| crystal | symmetry | functional | result |
|---|---|---|---|
| cubic CaCu₂In | Fm3̄m | r2SCAN | conventional cell volume 292.7 Å³; number of formula units Z 4; volume per atom 18.29 Å³ |
| trigonal C₃Nb₂V | P3̄m1 | revTPSS | cell volume (Z = 1) 63.27 Å³ |
| cubic RuSn | P2₁3 | HISS | cell volume V 133.2 Å³; number of atoms in the cell 8 |
| tetragonal Au₂Cu₂InSn | I4mm | MACE-MPA-0 (machine-learned potential) | unit cell volume 224.0 Å³; number of formula units Z 2 |
| orthorhombic AgAuLaSi₂ | F222 | HSE06 | unit cell volume 390.6 Å³; number of atoms in the cell 20; volume per atom 19.53 Å³ |
| cubic cesium niobate | Pm3̄m | SevenNet-0 (machine-learned potential) | unit-cell volume 72.35 Å³; number of formula units Z 1 |
| tetragonal H₂MgNi | P4/mmm | PBEsol | unit cell volume (4 atoms) 33.34 Å³ |
| trigonal Si₃Sn | P3m1 | GFN1-xTB (tight binding) | conventional cell volume (4 atoms) 96.50 Å³ |